With hybrid DFT (HSE06), we obtain for Na substituting for Sr in SrCa2Cu2 (P4/mbm) (1 in 6) (remark: doubtful: it includes the strain energy of another functional's geometry) a ΔE$_{sub}$ of 0.06 eV.
With DFT (r2SCAN), we obtain for tetragonal Hf$_{2}$Au$_{3}$ intermetallic (P4/nmm, #129) an unscreened plasma frequency of 3.18 eV, an RMS Fermi velocity of 5.02 ×10⁵ m/s, a ρ$_{0λ}$ product of 25.6 ×10⁻¹⁶ Ω m², a lowest plasma frequency ω$_{p}$ of 1.15 eV, an ω$_{p}$,max of 3.81 eV and a product of resistivity and electron mean free path along the most favourable axis of 17.9 ×10⁻¹⁶ Ω m².
Calculations on triclinic scandium titanium oxide Sc$_{4}$Ti$_{3}$O$_{12}$ (P1, #1) with DFT (r2SCAN) (remark: signs depend on the cell's orientation) yield a 11 component of the linear electro-optic tensor r of -7.51 pm/V, a 31 component of the linear electro-optic tensor r of -3.78 pm/V, a 21 component of the linear electro-optic tensor r of -3.41 pm/V, a 62 component of the linear electro-optic tensor r of -3.00 pm/V, a 12 component of the linear electro-optic tensor r of 2.67 pm/V and a 33 component of the linear electro-optic tensor r of 2.27 pm/V.
Calculations on cubic cobalt silver sulfide Co$_{2}$AgS$_{4}$ (Fd$\bar{3}$m, #227) (at 5 GPa) with DFT (r2SCAN) yield a cell volume per atom of 15.6 Å3/atom.